r2SCAN+rVV10 gives orthorhombic K2SnBi [#57] a magnetic moment of 0.00 μB per atom. DFT (r2SCAN) gives tetragonal LaRh2B2C [#139] a mean Bader charge (La) of 1.73 e, a mean Bader charge (Rh) of -0.44 e, a mean Bader charge (B) of 0.74 e and a mean Bader charge (C) of -2.34 e. r2SCAN+U gives monoclinic K2Li2NpO4 [#12] a magnetisation of 0.27 T. DFT (r2SCAN) predicts that cubic Ni2NbIn [#225] has a shear modulus of 58 GPa and a Young's modulus of 157 GPa.